DFT results

ZrAgZnC2 (space group I-4m2) by DFT (PBEsol) => unit cell volume (Z = 2) 185.5 Å³
Cs2AuSn2 (space group C2/c) by DFT (r2SCAN) => unit cell volume (Z = 4) 783.2 Å³